First-principles data

Q: What does DFT-r2SCAN give for CuSn4Ti [No. 124]?
A: The E_above_hull is 147 meV/atom, the cohesive energy (E_coh) is 3.58 eV atom⁻¹, the DOS at EF is 0.46 per eV per atom, the band-structure Sommerfeld coefficient γ_band is 6.48 mJ/(mol K²), the theoretical density is 7.64 g/cm³ and the formation energy E_f calculated with spin–orbit coupling (SOC) is 0.024 eV atom⁻¹.

Q: What does DFT-r2SCAN give for Rh3Sc2Zr2 [No. 166]?
A: The E_above_hull is 58 meV/atom, the cohesive energy (E_coh) is 5.92 eV atom⁻¹, the DOS at EF is 0.49 per eV per atom, the band-structure Sommerfeld coefficient γ_band is 8.05 mJ/(mol K²) and the theoretical density is 7.18 g/cm³.

Q: What does DFT-r2SCAN give for Au3Mg5Zn [No. 193]?
A: The E_above_hull is 36 meV/atom, the cohesive energy (E_coh) is 2.71 eV atom⁻¹, the DOS at EF is 0.30 per eV per atom, the band-structure Sommerfeld coefficient γ_band is 6.30 mJ/(mol K²), the theoretical density is 7.97 g/cm³ and the formation energy E_f calculated with spin–orbit coupling (SOC) is -0.466 eV atom⁻¹.

Q: What does r2SCAN+rVV10 give for AuMnSe2 [No. 72]?
A: The E_above_hull is 79 meV/atom, the cohesive energy (E_coh) is 3.60 eV atom⁻¹, the DOS at EF is 0.08 per eV per atom, the band-structure Sommerfeld coefficient γ_band is 0.76 mJ/(mol K²), the theoretical density is 7.34 g/cm³ and the formation energy E_f calculated with spin–orbit coupling (SOC) is -0.430 eV atom⁻¹.